Simulation summary

crystal  symmetry  method  remark  net moment [μB/formula unit]
Zn2InCrO5  P63/mmc  r²SCAN  another spin order may be lower  3.00
Fe1 Hf1 Si1  Pnma  GGA-PBE  -  0.00
Y2TiIrSi2  P-4m2  r²SCAN  another spin order may be lower  1.42
Br2 Ho1 O2 Sc1  P2/c  r2SCAN+rVV10  4f moments left out  0.00
Co2 Ge1 Ni2 Sn1  Pmc21  GGA-PBEsol  another spin order may be lower  0.76
Ni1 Pd1  Pm-3m  LDA  another spin order may be lower  0.93
Ge1 Nb6 Sb1  Pm-3  r²SCAN  -  0.00
VCu2Ni  I-4m2  GGA-PBEsol  doubtful: it relaxed to a cell whose proportions differ from the given one's by over 8%; another spin order may be lower  1.04
B4 Ti1 V1  P6/mmm  r²SCAN  -  0.00
Ga4 Ge1 Sb2 Te1  I-42m  r2SCAN+rVV10  -  0.00
Fe2 Ni9 V1  Immm  GGA-PBEsol  another spin order may be lower  8.17
Al1 C3 Mo2 Sc2  P63/mmc  r²SCAN  -  0.10